DFT results

When GaBSb₂ [R3m] is calculated with LDA, the cell volume V (hexagonal axes, 12 atoms) is 269.1 Å³ and the volume per atom is 22.42 Å³.
We ran PET-OMAD-S (machine-learned potential) on Au₃TaSe₂Te₂ [Cmm2] and found that its cell volume V is 462.0 Å³, its number of atoms in the cell is 16 and its volume per atom is 28.88 Å³.
When TaNi3Al2 [P4/mmm] is calculated with PBEsol, the cell volume V (6 atoms) is 74.39 Å³ and the volume per atom is 12.40 Å³.
We ran PBEsol on Zr₂Sn [P4/nmm] and found that its cell volume V (Z = 2) is 132.6 Å³ and its volume per atom is 22.10 Å³.
When Sn₄S₄Se₃Te [P3m1] is calculated with PBE+D3(BJ), the cell volume V is 293.8 Å³ and the number of formula units Z is 1.
When CaRh₂B₂C [I4/mmm] is calculated with r2SCAN, the cell volume V is 148.3 Å³, the number of formula units Z is 2 and the volume per atom is 12.36 Å³.
We ran PBEsol on RbLiTeF₆ [P312] and found that its cell volume V is 161.2 Å³ and its number of formula units Z is 1.
We ran r2SCAN on K2Na2Gd4Nb2O13 [C2/c] and found that its cell volume V is 1351 Å³ and its number of atoms in the cell is 92.
We ran r2SCAN on Ca₂TiRh₅Si₂ [P4/mbm] and found that its cell volume V is 320.2 Å³ and its number of formula units Z is 2.
When Ge₄SiS₆ [Cc] is calculated with r2SCAN+rVV10, the cell volume V (Z = 4) is 1038 Å³ and the volume per atom is 23.59 Å³.
We ran LDA on BaZn₂AsSb [P4/nmm] and found that its cell volume V is 227.0 Å³, its number of formula units Z is 2 and its volume per atom is 22.70 Å³.
When Ta₂PdNiSi₄ [Pm] is calculated with MACE-MPA-0 (machine-learned potential), the cell volume V (Z = 1) is 116.8 Å³.
We ran PET-OMAD-S (machine-learned potential) on Cu₅Hg [P3m1] and found that its cell volume V (12 atoms) is 158.3 Å³.
When V₃W₃Sb₂ [R32] is calculated with r2SCAN, the cell volume V (hexagonal axes, 24 atoms) is 376.5 Å³.
We ran r2SCAN on ScBe₃As₃ [R3̄] and found that its cell volume V (hexagonal axes, 42 atoms) is 695.9 Å³.
We ran r2SCAN on RbClF₄ [I4/mcm] and found that its cell volume V is 448.8 Å³ and its number of atoms in the cell is 24.
We ran vdW-DF-C09 on stannite-type Cu₂HgGeS₄ and found that its cell volume V is 320.6 Å³ and its number of formula units Z is 2.
We ran PBEsol on In₇P₄As₃ [Cm] and found that its cell volume V (Z = 2) is 739.7 Å³.
We ran PBEsol on AlB2-type YB₂ and found that its cell volume V (Z = 1) is 35.40 Å³.
We ran r2SCAN on CaZn₃S₄ [P4̄2₁m] and found that its cell volume V is 661.4 Å³ and its number of formula units Z is 4.
When LaScSi₂O₄N₂ [C2/c] is calculated with HSE06, the cell volume V is 480.8 Å³ and the number of atoms in the cell is 40.
We ran r2SCAN+rVV10 on CaSn₂ZnO₄ [P4mm] and found that its cell volume V (Z = 1) is 118.1 Å³.
When Ti₃Ta₃C₄Si₂ [P3m1] is calculated with PET-OMAD-S (machine-learned potential), the cell volume V is 146.7 Å³ and the number of formula units Z is 1.
When Ti₂TaWN₂ [P4mm] is calculated with r2SCAN+SOC, the cell volume V is 73.64 Å³ and the number of atoms in the cell is 6.
When AuCuHgSiS4 [I-4] is calculated with PBEsol+D3, the cell volume V is 312.9 Å³ and the number of atoms in the cell is 16.
We ran MACE-MPA-0 (machine-learned potential) on A15 Zr₃Sn [Pm3̄n] and found that its cell volume V (8 atoms) is 175.2 Å³.
We ran r2SCAN on Ba2VCl6 [P21/c] and found that its cell volume V (Z = 2) is 502.2 Å³ and its volume per atom is 27.90 Å³.
When RbZnSb [P6₃/mmc] is calculated with r2SCAN+rVV10, the cell volume V (Z = 2) is 197.2 Å³.
When Li₂V₄O₁₁ [C2/m] is calculated with r2SCAN+D4, the cell volume V (34 atoms) is 377.1 Å³.
When Fe4Si5Ge3 [C2] is calculated with PET-OMat-S (machine-learned potential), the cell volume V is 375.8 Å³ and the number of formula units Z is 2.
When TiCrIr₂B₂ [P6̄2m] is calculated with r2SCAN, the cell volume V is 203.2 Å³ and the number of formula units Z is 3.
We ran PBE0 on chalcopyrite CdSnAs₂ and found that its cell volume V (16 atoms) is 452.8 Å³.